Computed values

Within DFT-r2SCAN, PtAu in R-3m is found to have a net moment of 0.00 μB/formula unit.
Within DFT-r2SCAN, Rh<sub>2</sub>AlB<sub>2</sub> in Cmmm is found to have a net moment of 0.00 μB/formula unit.